[r2SCAN+rVV10] SrSc2Te4 in Pnma: volume of the unit cell = 858.2 Å³, number of formula units Z = 4, volume per atom = 30.65 Å³
[r2SCAN+rVV10] CsRb3HgAs2 in P-3m1: volume of the unit cell = 605.9 Å³, number of formula units Z = 2
[DFT (r2SCAN)] AgCu2AsS4 in Pmn21: volume of the unit cell = 311.6 Å³, number of atoms in the cell = 16
[DFT (PBEsol)] Ca3Sb2 in P-3m1: volume of the unit cell (Z = 1) = 160.0 Å³, volume per atom = 31.99 Å³
[PET-OMat-S (machine-learned potential)] Ba2SrAg in Pnma: volume of the unit cell = 767.0 Å³, number of atoms in the cell = 16
[DFT (r2SCAN)] SrAg5Al7 in Imm2: volume of the unit cell = 470.9 Å³, number of atoms in the cell = 26
[hybrid DFT (HSE06)] zinc-blende HgSe in F-43m: volume of the unit cell = 236.6 Å³, number of formula units Z = 4
[hybrid DFT (HSE06)] Pb3HgZn3S7 in R3m: volume of the unit cell (hexagonal axes) = 1116 Å³, number of formula units Z = 3, volume per atom = 26.56 Å³
[DFT (r2SCAN)] TlGaO2 in R32: volume of the unit cell (hexagonal axes) = 375.1 Å³, number of formula units Z = 6
[r2SCAN+rVV10] beta-Co2P2O7: volume of the unit cell (Z = 2) = 234.9 Å³
[PET-OMat-S (machine-learned potential)] NbCrN2 in P3m1: volume of the unit cell (4 atoms) = 48.15 Å³
[DFT (r2SCAN)] KAl3Ti2O9 in P-3: volume of the unit cell = 315.9 Å³, number of formula units Z = 2
[DFT (r2SCAN)] GeVF5 in C2/c: volume of the unit cell (Z = 4) = 393.1 Å³
[DFT (PBE)] Ga2AlZn in Cm: volume of the unit cell = 150.2 Å³, number of formula units Z = 2, volume per atom = 18.77 Å³
[r2SCAN+D3(BJ)-ATM] FrLaO2 in P63/mmc: volume of the unit cell (8 atoms) = 173.4 Å³, volume per atom = 21.67 Å³
[DFT (r2SCAN)] Ca3B2N4 in Cmce: volume of the unit cell = 1558 Å³, number of atoms in the cell = 108
[r2SCAN+rVV10] Ce4C2IBr4 in C2/m: volume of the unit cell (22 atoms) = 621.5 Å³
[PBEsol+D3] AlAs in Cmc21: volume of the unit cell = 183.6 Å³, number of atoms in the cell = 8
[PBE+D3(BJ)] InP: volume of the unit cell (Z = 4) = 203.8 Å³, volume per atom = 25.48 Å³
[DFT (r2SCAN)] La2Cu2In in Immm: volume of the unit cell = 238.8 Å³, number of formula units Z = 2
[vdW-DF3-opt2] bcc Ta: volume of the unit cell = 35.81 Å³, number of atoms in the cell = 2, volume per atom = 17.91 Å³
[DFT (r2SCAN)] Ga2MoO5 in P21/c: volume of the unit cell = 647.0 Å³, number of atoms in the cell = 64, volume per atom = 10.11 Å³
[DFT (r2SCAN)] Cu2SiS3 in Cmc21: volume of the unit cell (Z = 4) = 418.1 Å³, volume per atom = 17.42 Å³
[r2SCAN+D3(BJ)] LiAg2PCl6 in R3: volume of the unit cell (hexagonal axes) = 940.9 Å³, number of atoms in the cell = 30, volume per atom = 31.36 Å³